Simulation summary

## orthorhombic AlB4H16K (space group Fddd)
r2SCAN meta-GGA results
B–H nearest-neighbor distance: 1.20 Å
Al–H nearest-neighbor distance: 1.84 Å
K–H nearest-neighbor distance: 2.69 Å

## rhombohedral PaRb4Te8U3 (space group R-3m)
r²SCAN+rVV10 results
Pa–Te nearest-neighbor distance: 3.15 Å
U–Te nearest-neighbor distance: 3.17 Å
Rb–Te nearest-neighbor distance: 3.61 Å

## monoclinic BaPPt (space group P2_1/c)
r²SCAN+rVV10 results
Pt–P nearest-neighbor distance: 2.28 Å
Ba–P nearest-neighbor distance: 3.24 Å

## orthorhombic La3Mg (space group Imm2)
r2SCAN meta-GGA results
La–Mg nearest-neighbor distance: 3.41 Å
nearest-neighbour La–La distance: 3.51 Å